PBEsol on HSE06 bands gives electrons as charge carriers in ordered Mg0.5Zn0.5O (Pmc2_1) a 300 K effective mass for conductivity calculations of 0.33 mₑ, a DOS effective mass including valley degeneracy at room temperature of 0.32 mₑ, a 300 K effective density of states of the band of 0.45 ×10¹⁹ per cm³, a calculated Seebeck coefficient S at room temperature and 1 × 10¹⁸ cm⁻³ of -310 uV/K, an ε_∞ of 3.20 and a static dielectric constant ε_0 of 7.1.